1. cubic inverse Heusler Mn2RhSn (F-43m): r²SCAN distance to the convex hull 32 meV/atom, cohesive energy 4.11 eV/atom, DOS at the Fermi level 0.39 per eV per atom, Sommerfeld constant without mass enhancement 3.72 mJ/(mol K²), calculated density 8.73 g/cm3, formation energy with SOC -0.313 eV/atom